In the lab, V5S8 (C2/m) shows a density of 3.9 g/cm³ (single crystal, F2/m setting, measured density). With r²SCAN+rVV10, we obtain for trigonal pentavanadium octasulfide [P312] a shear modulus of 50.6 GPa, a Young's modulus of 122 GPa, a density of 4.04 g/cm³ and a hydrostatic bulk modulus of 64.4 GPa.

Calculations on a sheet of Hf3Zr2S4Se6 [Cm] (2 layers) with r²SCAN+D3(BJ) yield a cleavage energy of 0.4 J/m2.

With r²SCAN+rVV10, we obtain for tetragonal ordered Ba<sub>0.5</sub>Sr<sub>0.5</sub>Te [P4/mmm] (temp. 600 K) a cubic forces at classical thermal displacements percent of harmonic of 28, a four phonon percent of heat carrying phonons scattering of 25 and a tunnelling percent of conductivity of 4.

With SevenNet-l3i5 (machine-learned potential), we obtain for Ca2La4Sn2CN [I4/mmm] a lowest optical phonon at the zone centre (negative if imaginary) of -41.59 cm⁻¹.

Calculations on monoclinic C<sub>14</sub>H<sub>12</sub>FeN<sub>2</sub>O<sub>6</sub> [C2/c] with r²SCAN+rVV10 yield a layer thickness between outermost nuclei of 10.35 Å, a layer spacing in the crystal of 10.76 Å and a shortest contact between layers of 2.22 Å.

With r2SCAN meta-GGA, we obtain for cubic Laves phase Ni<sub>2</sub>La (remark: without LO-TO splitting) a top optical phonon of 215 cm-1.

With r2SCAN meta-GGA, we obtain for La2GeO4(CO3) [P-1] a volume of 13 Å³/atom.

Calculations on Sr<sub>3</sub>P<sub>2</sub>O<sub>8</sub>(0001) (R-3m) contacted by Pd(111) (Fm-3m) with r²SCAN+rVV10 with HSE06 band edges (remark: this method failed a lab check: a barrier's change between two metals on one substrate) yield an electron barrier of 5.15 eV and a hole barrier of 2.38 eV.

Calculations on Ba3(BO3)As [P63/mmc] with r2SCAN meta-GGA yield an energy of formation of -2.5 eV/atom.

With r²SCAN+rVV10, we obtain for monoclinic ScAc<sub>2</sub>Cs<sub>3</sub>S<sub>6</sub> [C2/m] an energy above hull of 40 meV/atom, a cohesive energy of 4.82 eV/atom, a density of 4.79 g/cm³ and a formation energy with spin-orbit coupling of -2.092 eV/atom.

Calculations on monoclinic Au<sub>2</sub>AgMg<sub>8</sub> [C2/m] with r2SCAN meta-GGA yield a field gradient Vzz (Ag) of 2.62 ×10²¹ V/m² and a field gradient's asymmetry (Ag) of 0.43.

Calculations on rhombohedral ZrVCN [R3m] (uniaxial strain ε = +0.5% along [0001]) with TPSS yield a density of states within about 0.2 eV of the Fermi level of 0.450 states/eV per atom, a mean Fermi velocity of 3.981 10⁵ m/s, an energy relative to the unstrained cell of 0.309 meV/atom and a uniaxial stress, positive in tension of 1.970 GPa.

With r2SCAN meta-GGA, we obtain for triclinic BiAuS [P1] (lattice fixed to that of CuBiS) a mean distance to the nearest neighbour of 2.425 Å and a mean distance from the Au site to its 3 nearest neighbours of 2.583 Å.

With r2SCAN meta-GGA, we obtain for Mo2IrB2 [Immm] an electrons per atom (filled shells, Mo 4d) of 5.1, a band centre from the Fermi level (filled shells, Mo 4d) of -3.44 eV, an electrons per atom (filled shells, Ir 5d) of 7.7, a band centre from the Fermi level (filled shells, Ir 5d) of -4.31 eV, an electrons per atom (filled shells, B 2p) of 2.5 and a band centre from the Fermi level (filled shells, B 2p) of -5.22 eV.

With r2SCAN meta-GGA, we obtain for orthorhombic MgAg<sub>2</sub>GeS<sub>4</sub> [Pmn2<sub>1</sub>] (temp. 300 K) a cubic forces at classical thermal displacements percent of harmonic of 22, a four phonon percent of heat carrying phonons scattering of 24 and a tunnelling percent of conductivity of 15.

With r2SCAN meta-GGA, we obtain for tetragonal Ga<sub>5</sub>Zn<sub>3</sub>Ba<sub>2</sub> [P-4m2] a wavelength (dip in reflectance) of 470 nm and a reflectance (dip in reflectance) of 55 %.